First-principles data

Formula & Symmetry & Case & Method & Remark & Result \\
\hline
Sr2MgH6 & P-3m1 & +2% uniaxial strain along [11-20] & r²SCAN & - & cell volume per atom 12.2 A^3/atom \\
orthorhombic KCeAuS$_{3}$ & Cmcm & - & HSE & - & calculated bandgap 1.80 eV \\
monoclinic C$_{17}$H$_{17}$NO & P2$_{1}$ & - & r2SCAN+rVV10 & - & valence-band separation E$_{v1}$ − E$_{v2}$ 0.00 eV \\
tetragonal Ba$_{3}$Ru$_{2}$O$_{7}$ & I4/mmm & - & r²SCAN & - & volume-normalised absorption cross-section of a small spherical particle in water over 400–700 nm 4.8 μm²/μm³; volume-normalised absorption cross-section of a small spherical particle in water over 700–1350 nm 20 μm²/μm³ \\
hexagonal CaAu$_{2}$In & P6$_{3}$/mmc & - & r²SCAN & - & width of the photon-energy range with hyperbolic dispersion 0.00 eV; absorptive part ε$_{2}$ of the interband dielectric function averaged from 800 to 2500 nm 44 \\
famatinite-type Cu$_{3}$SbSe$_{4}$ & - & - & r²SCAN & - & interband ε$_{2}$ at 3 eV 8.1; interband ε$_{2}$ at 5 eV 5.4 \\
monoclinic C$_{14}$H$_{42}$CdN$_{4}$O$_{16}$ & C2 & - & r2SCAN+rVV10 & - & in-plane m$_{e}$* 2.2 m_e; electron density-of-states effective mass 2.1 m_e; N$_{c}$ at 300 K 7.4e+19 cm^-3; energy separation to the next conduction band 0.13 eV; effective mass of a hole (m*$_{h}$) 6.1 m_e; hole eff. mass (in-plane) 4.2 m_e \\
CsNaMnCl6 & P312 & - & r2SCAN+U+rVV10 & - & electron density-of-states effective mass 7.1 m_e; N$_{c}$ at 300 K 4.7e+20 cm^-3; gap to the next-higher conduction band in the same spin channel 0.01 eV; separation between E$_{c}$↑ and E$_{c}$↓ 1.75 eV; effective mass of a hole (m*$_{h}$) 26 m_e; density of states effective mass of holes 24 m_e \\
Cs2CuCmBr6 & Fm-3m & - & r2SCAN+rVV10 & - & magnitude of the Cm spin magnetic moment with spin-orbit coupling 6.55 μ_B \\
monoclinic La$_{4}$InSi & P2$_{1}$/m & - & r²SCAN & - & plasma frequency 1.78 eV; RMS Fermi velocity 2.36 ×10⁵ m/s; ρ·λ 39.7 ×10⁻¹⁶ Ω m²; minimum plasma energy ħω_p 1.64 eV; maximum plasma frequency 1.87 eV; ρ$_{0λ}$ along the best axis 35.2 ×10⁻¹⁶ Ω m² \\
Sm2SCl4 & C2/c & (311) surface, ending in 2 Cl over SCl & r²SCAN & 4f levels left out & position of filled surface states above the valence band edge 0.27 eV; mean in-plane tensile surface stress 0.2 N/m \\
tetragonal PdPt$_{2}$Au$_{9}$ & P4/mmm & - & r²SCAN & - & elastic constant C$_{11}$ 188 GPa; elastic constant C$_{12}$ 161 GPa; elastic constant C$_{13}$ 162 GPa; elastic constant C$_{33}$ 189 GPa; elastic constant C$_{44}$ 29.2 GPa; elastic constant C$_{66}$ 30.4 GPa \\
monoclinic CsNaThTe$_{3}$ & P2$_{1}$/m & - & r2SCAN+rVV10 & - & occupied Te 5s band center relative to the valence band maximum -9.64 eV; occupation n_5p per Te atom 4.7; occupied Te 5p band center relative to the valence band maximum -1.15 eV \\
La2AuSi & P21/m & - & r²SCAN & - & average La Bader charge 1.44 e; average Au Bader charge -1.52 e; average Si Bader charge -1.36 e \\
cubic CaLaZnAl & F$\bar{4}$3m & - & r²SCAN & - & average Ca Bader charge 1.31 e; average La Bader charge 1.12 e; average Zn Bader charge -0.98 e; average Al Bader charge -1.46 e \\
tetragonal SrTiO$_{3}$ & I4/mcm & Ti-on-Sr antisite (Ti$_{Sr}$) & HSE & further charges may be stable; By its imaginary polar vibration the perfect crystal would distort at 0 K, and these numbers are for the undistorted form & charge-state transition level (2+/1+) referenced to the VBM 2.67 eV; charge-state transition level (2+/1+) under the CBM 0.72 eV \\
orthorhombic Zr$_{2}$AgC & Cmcm & - & r²SCAN & - & PDOS(E$_{F}$) of zirconium 4d orbitals per eV per atom of Zr 0.93; PDOS(E$_{F}$) of silver 4d orbitals per eV per atom of Ag 0.052; PDOS(E$_{F}$) of carbon 2p orbitals per eV per atom of C 0.12 \\
monoclinic CrNb$_{2}$O$_{6}$ & C2/c & - & r2SCAN+U & - & bulk elastic modulus 114 GPa \\
orthorhombic FrK$_{2}$PtO$_{2}$ & Pnnm & - & r²SCAN & - & E$_{hull}$ 0.0 meV atom⁻¹; ρ$_{calc}$ 5.83 g/cm^3; SOC-corrected formation energy -1.077 eV atom⁻¹ \\
cubic BaSrZnWO$_{6}$ & F$\bar{4}$3m & - & SevenNet-0 (machine-learned potential) & without LO-TO splitting & ω$_{max}$(Γ) 793 1/cm \\
orthorhombic Ni$_{3}$GeS & Pmc2$_{1}$ & - & r2SCAN+rVV10 & - & ρ$_{calc}$ 6.99 g/cm^3; energy above the convex hull of competing phases 48 meV atom⁻¹; cohesive energy (E$_{coh}$) 4.70 eV atom⁻¹; N(E$_{F}$) 0.48 per eV per atom \\
hexagonal RhIrZn$_{4}$Si$_{2}$ & P$\bar{6}$m2 & - & r²SCAN & - & main component V$_{zz}$ of the EFG tensor at Rh -2.16 ×10²¹ V/m²; EFG asymmetry (Rh) 0.00 \\
cubic Ba$_{3}$BiO & Pm$\bar{3}$m & - & PBEsol + spin-orbit coupling & - & superconducting Tc (mu* = 0.10) 0.36 K; superconducting Tc (mu* = 0.16) 0.00 K \\
tetragonal La$_{10}$Se$_{19}$ & P4$_{2}$/n & - & r2SCAN+rVV10 shifted to the HSE06 gap & - & calculated absorption onset relative to the band gap 0.79 eV; absorption threshold for vertical transitions at α = 10 μm⁻¹ 1.92 eV; theoretical maximum power conversion efficiency of a 0.5 μm thick solar cell from direct absorption 14.8 % \\